DFT results

## La5NSe4 (space group P-1), (1-10) surface
r2SCAN results
work function: 2.43 eV

## RhScAs (space group P-62m), (10-10) surface, terminated by RhScAs over Rh
r2SCAN results
work function: 4.14 eV

## Pd3Se4 (space group C2/m), (110) surface, 10.9 Å film
r²SCAN+D3(BJ) results
work function: 5.31 eV

## FeCo6Al5 (space group Cmmm), (001) surface, ending in 3 Al over 3 Co
r2SCAN results
work function: 3.70 eV

## Ag2SmSi2 (space group I4/mmm), (1 0 1) surface, terminated by Sm over Ag
r2SCAN results
work function: 2.44 eV

## Mn13Si3 (space group P4mm), (1 0 1) surface, terminated by Mn6Si2 over Mn7Si
r2SCAN results
work function: 4.40 eV

## AuZn5 (space group P-62m), (10-10) surface, 4.1 Å film
vdW-DF2 results
work function: 4.49 eV

## IrKS2 (space group R-3m), (11-20) surface, 5.6 Å thick film
PBEsol results
work function: 3.51 eV

## Al15AuCu4La5 (space group I4mm), (0 0 1) surface, terminated by Au over 2 Al
r2SCAN results
work function: 4.61 eV

## SrScP (space group P4/nmm), (100) surface, 10.4 Å film
HSE06 results
work function: 3.09 eV

## Al3IrNb2 (space group P63/mmc), (21-30) surface
PBEsol results
work function: 4.01 eV

## Ti4La5O15 (space group P-3c1), (10-10) surface, terminated by half a plane of O over La2TiO2
r2SCAN results
work function: 2.39 eV

## La2Pd3AuSn2 (space group P3m1), (10-11) surface, ending in La over Pd
r2SCAN results
work function: 2.83 eV

## Th5Mn2Ni2N9 (space group Immm), (0 1 7) surface
r²SCAN+rVV10 results
work function: 3.21 eV

## VSiTe (space group P4/nmm), 2D sheet, 1-layer-thick film
r2SCAN results
work function: 4.54 eV

## ZnRu2V (space group Fm-3m), (1 1 0) surface, 6.3 Å thick film
SOGGA results
work function: 4.75 eV

## InCu4Tb (space group F-43m), (1 1 0) surface, terminated by half a plane of Cu over TbCu2In
r2SCAN results
work function: 4.14 eV

## InCu3Au (space group Imma), (0 0 1) surface, 12.7 Å thick film
r2SCAN results
work function: 4.26 eV

## V5P3N (space group P63/mcm), (10-12) surface
r2SCAN results
work function: 4.14 eV

## CuMn2Ti3 (space group P4/mmm), (1 0 0) surface, terminated by 3 Ti over Mn2Cu
r2SCAN results
work function: 3.56 eV

## D022 VNi3 (space group I4/mmm), (112) surface, no spin
r2SCAN results
work function: 5.06 eV

## Ni2Zr (space group Fd-3m), (1 1 0) surface, terminated by half a plane of Ni over ZrNi
r2SCAN results
work function: 3.99 eV

## Ti2Co (space group Fd-3m), (100) surface, ending in 4 Ti over Ti
r2SCAN results
work function: 3.57 eV

## NbTaC (space group P3m1), (10-10) surface, terminated by Nb over C
r2SCAN results
work function: 3.23 eV

## Mo8W2Ta (space group C2/m), (1 1 0) surface, 8.3 Å thick film
r2SCAN results
work function: 4.12 eV

## Rh2SrSi2 (space group I4/mmm), (1 0 3) surface
r2SCAN results
work function: 3.61 eV

## FeTa (space group Pm-3m), (1 1 0) surface, 4.3 Å thick film
LDA results
remark: doubtful
work function: 4.66 eV

## Sn2Ni2TiSc (space group R3m), (0001) surface, terminated by Sn over Ni
r2SCAN results
work function: 4.61 eV

## cubic Laves phase Pd2Sr, (1 1 1) surface, terminated by Sr over 3 Pd
r2SCAN results
work function: 1.95 eV

## MgCa14Ba (space group Amm2), (0 0 1) surface, terminated by BaCa2Mg over 4 Ca
r2SCAN results
work function: 2.59 eV

## Al3Ru2ReGe2 (space group P4mm), (1 1 0) surface
r2SCAN results
work function: 4.55 eV

## BaMgAg (space group P4/nmm), (100) surface, 7.0 Å film
r²SCAN+SOC results
work function: 2.72 eV